{"formula": "trigonal Pt-Hg compound Pt2Hg", "sg": "#164", "xc": "optB86b-vdW", "density [g/cm³]": 19.41, "energy above competing phases [meV/atom]": 113, "states at Fermi level [per eV per atom]": 0.61}
{"formula": "hexagonal AsSeF", "sg": "#186", "xc": "GGA-PBEsol", "density [g/cm³]": 4.941, "mean distance to the nearest neighbour [Å]": 2.396, "lattice constant a [Å]": 3.570, "lattice constant c [Å]": 10.53, "mean distance from the As site to its 3 nearest neighbours [Å]": 2.319}
{"formula": "μ-phase Ta6Ni7", "xc": "r²SCAN", "density [g/cm³]": 14.02, "cohesive energy [eV/atom]": 6.44, "states at Fermi level [per eV per atom]": 0.77}
{"formula": "a-Si-Ta-Al-O-N (cation ratio Si:Ta:Al = 69:22:9, N/(N+O) = 0.19)", "xc": "a learned potential", "density [g/cm³]": 3.644, "number density [atoms/nm³]": 69.533, "mean coordination of the cations": 4.224}
{"formula": "rhombohedral tungsten nitride (W3N2)", "sg": "#166", "xc": "vdW-DF-cx", "density [g/cm³]": 17.16, "energy above competing phases [meV/atom]": 61, "states at Fermi level [per eV per atom]": 0.50}
{"formula": "a-SiPOx (Si:P = 71:29)", "xc": "r2SCAN+rVV10", "remark": "a learned potential made the glass", "density [g/cm³]": 2.34}
{"formula": "a-LaAlHfOx (La:Al:Hf = 45:39:16)", "xc": "r2SCAN+rVV10", "remark": "a learned potential made the glass", "density [g/cm³]": 5.801, "Young's modulus [GPa]": 103, "mean coordination of the cations": 5.75, "mean bond length [Å]": 2.224, "formation energy [eV/atom]": -3.57}
{"formula": "Co2Si", "sg": "Pnma", "xc": "r²SCAN", "density [g/cm³]": 7.74, "energy above competing phases [meV/atom]": 4, "cohesive energy [eV/atom]": 5.02, "states at Fermi level [per eV per atom]": 0.47, "measured": "density 7.43 g/cm³ (orthorhombic)"}
{"formula": "amorphous Ge32Sb32Se36", "xc": "r2SCAN+rVV10", "remark": "a learned potential made the glass", "density [g/cm³]": 5.31}
{"formula": "amorphous indium zinc tin oxide (In0.61Zn0.3Sn0.09O1.395)", "xc": "r2SCAN+rVV10", "remark": "a learned potential made the glass", "density [g/cm³]": 6.589, "Young's modulus [GPa]": 104.795, "mean coordination of the cations": 5.254, "mean bond length [Å]": 2.112, "formation energy [eV/atom]": -1.713}
{"formula": "orthorhombic Ag2MgGeS4", "sg": "#31", "xc": "r²SCAN", "density [g/cm³]": 4.09, "energy above competing phases [meV/atom]": 8, "cohesive energy [eV/atom]": 3.54}
{"formula": "orthorhombic CsPOS2", "sg": "#71", "xc": "r2SCAN+rVV10", "density [g/cm³]": 2.84, "energy above competing phases [meV/atom]": 42, "cohesive energy [eV/atom]": 4.02}
{"formula": "orthorhombic ytterbium palladium silicide (YbPd2Si)", "sg": "#62", "xc": "r²SCAN", "density [g/cm³]": 9.90}
{"formula": "triclinic Co-Ni-Pd-Al compound Co2NiPd2Al5", "sg": "#2", "xc": "r²SCAN", "density [g/cm³]": 6.911, "mean distance to the nearest neighbour [Å]": 2.467, "lattice constant a [Å]": 6.512, "lattice constant b [Å]": 6.592, "lattice constant c [Å]": 6.603, "mean distance from the Pd site to its 14 nearest neighbours [Å]": 2.730}
{"formula": "a-SiPBaOx (Si:P:Ba = 54:29:17)", "xc": "r2SCAN+rVV10", "remark": "a learned potential made the glass", "density [g/cm³]": 2.968, "Young's modulus [GPa]": 52.659, "mean coordination of the cations": 4.636, "mean bond length [Å]": 1.926, "formation energy [eV/atom]": -2.859}
{"formula": "BaCaPtAs2", "sg": "Pnma", "xc": "r²SCAN", "density [g/cm³]": 6.81, "energy above competing phases [meV/atom]": 2, "cohesive energy [eV/atom]": 4.32}